## alpha-cesium lead chloride, free holes
HSE06 + SOC results
thermoelectric power at 600 K and a carrier density of 1e+18 cm⁻³: 360 μV/K
thermoelectric power at 600 K and a carrier density of 1e+19 cm⁻³: 177 μV/K
thermoelectric power at 600 K and a carrier density of 1e+20 cm⁻³: 60 μV/K